[r2SCAN] Al1 In1 N6 Sc4 (C2/m): unit cell volume (24 atoms) = 268.0 Å³
[PBEsol] Ge2 Hf1 O8 Zr1 (Pmm2): unit cell volume = 119.5 Å³, number of formula units Z = 1